Computed values

r2SCAN run on hexagonal LaRhIn in P-62m, #189 finished: specific heat c at room temperature = 0.216 J/(g K), electronic specific heat C_el = 1.5 J/(mol K)